Calculated properties

CoWF6 (R-3), on the lattice of MnWF6 | DFT (PBEsol) (remark: doubtful) | mean distance from the Co site to its 6 nearest neighbours 2.049 Å